Computed values

[TM] AlInTeS₅ (No. 1): unit cell volume = 199.0 Å³, number of formula units Z = 1, volume per atom = 24.87 Å³